First-principles data

Q: What does r2SCAN give for Ag12GaSn3 (P4/mmm)?
A: The bulk modulus B is 90 GPa.

Task: estimate the PET-OMAD-S (machine-learned potential) result for PdTiSi (F-43m, cubic).
Answer: bulk modulus B 155 GPa